Sr2Ca4TeSe2S3 in C2 by r²SCAN -> mean distance from Se to its 6 nearest neighbours 3.015 Å, mean distance from S to its 6 nearest neighbours 2.968 Å